First-principles data

triclinic C8H12N2O5 (P-1) was studied in r2SCAN+rVV10, where its energy above hull equals 188 meV/atom, its cohesive energy equals 4.67 eV/atom and its density equals 1.55 g/cm³. Within r2SCAN+rVV10, orthorhombic RbBa2PuBr8 (Pmmm) is found to have an energy above hull of 63 meV/atom, a cohesive energy of 3.95 eV/atom, a density of 4.79 g/cm³ and a formation energy with spin-orbit coupling of -2.199 eV/atom.